Computed values

[EAM (force field)] orthorhombic Fe7Co5Ni2 (Cmmm, No. 65): conventional cell volume (28 atoms) = 319.7 Å³
[PET-OMat-S (machine-learned potential)] BaSrMg2Si2 (P4mm): cell volume = 164.1 Å³, number of formula units Z = 1
[MS0] W3Mo2Ru (P4/mmm): cell volume V = 91.98 Å³, number of atoms in the cell = 6, volume per atom = 15.33 Å³
[hybrid DFT (HSE06)] AgZn5 (P-62m): unit cell volume (6 atoms) = 90.99 Å³
[revPBE+D3(BJ)] orthorhombic LiCuInS3 (Imm2, No. 44): cell volume = 214.9 Å³, number of atoms in the cell = 12
[AM05] tetragonal Al3BiTe2 (I4/mmm, No. 139): cell volume V (Z = 2) = 294.8 Å³
[DFT (r2SCAN)] orthorhombic Pt2FeAl (Pmmn, No. 59): unit cell volume = 113.8 Å³, number of formula units Z = 2
[hybrid DFT (HSE06)] tetragonal Ta3WO8 (I4/mmm, No. 139): conventional cell volume = 241.6 Å³, number of formula units Z = 2
[DFT (PBE)] hexagonal Zr6NiSb2 (P-62m, No. 189): volume of the conventional unit cell (9 atoms) = 193.0 Å³, volume per atom = 21.45 Å³
[r²SCAN+rVV10] La3BiO2S4 (P21/m): unit cell volume = 475.4 Å³, number of formula units Z = 2, volume per atom = 23.77 Å³
[DFT (r2SCAN)] MnCoNbSi2 (I-4m2) (remark: not the ground state; doubtful): cell volume V (Z = 2) = 135.4 Å³
[r²SCAN+rVV10] orthorhombic BaPb2Se3 (Immm, No. 71): cell volume V = 375.6 Å³, number of formula units Z = 2
[DFT (r2SCAN)] orthorhombic B4P3As (Amm2, No. 38): unit cell volume (Z = 2) = 194.2 Å³
[GFN1-xTB (tight binding)] 413 MAX phase Ti4AlN3: cell volume (Z = 2) = 163.9 Å³
[r²SCAN+U] layered LiCoO2 (R-3m, No. 166): conventional cell volume (hexagonal axes) = 95.52 Å³, number of formula units Z = 3, volume per atom = 7.960 Å³
[DFT (PBEsol)] Hf3Ti3CoSb2 (P-62m): volume of the conventional unit cell = 166.8 Å³, number of formula units Z = 1, volume per atom = 18.53 Å³
[DFT (r2SCAN)] monoclinic RhSbAs (P2_1/c, No. 14): unit cell volume (12 atoms) = 236.8 Å³
[PET-OMat-S+D3(BJ) (machine-learned potential)] paraelectric thiourea (CH4N2S): conventional cell volume (32 atoms) = 335.8 Å³
[DFT (PBEsol)] Al4GaN5 (R3m): cell volume (hexagonal axes) = 319.8 Å³, number of atoms in the cell = 30
[PET-OMat-S (machine-learned potential)] rhombohedral Co4GeSi (R-3m, No. 166): volume of the unit cell (hexagonal axes) = 230.7 Å³, number of formula units Z = 3
[PET-OMAD-S (machine-learned potential)] Ta2NbVO10 (P-4m2): volume of the conventional unit cell = 190.7 Å³, number of formula units Z = 1
[optB86b-vdW] tetragonal CoNi (P4/nmm, No. 129): unit cell volume = 42.26 Å³, number of formula units Z = 2, volume per atom = 10.56 Å³
[DFT (r2SCAN)] CaIrPd (Imma): cell volume V = 218.4 Å³, number of atoms in the cell = 12, volume per atom = 18.20 Å³
[DFT (r2SCAN)] cubic CsGeBr3: cell volume V = 169.7 Å³, number of atoms in the cell = 5